## Ni₂IrCu [#65]
r2SCAN meta-GGA results
unit cell volume (Z = 2): 94.56 Å³

## Zn₂Ge₂P₃Sb [#5]
DFT (PBEsol) results
unit cell volume: 344.6 Å³
number of formula units Z: 2

## Cs2KZrOF5 [I4mm]
r2SCAN meta-GGA results
unit cell volume (Z = 2): 401.8 Å³
volume per atom: 20.09 Å³

## Tl4Sb2Te5 [R-3m]
r²SCAN+rVV10 results
unit cell volume (hexagonal axes): 1106 Å³
number of atoms in the cell: 33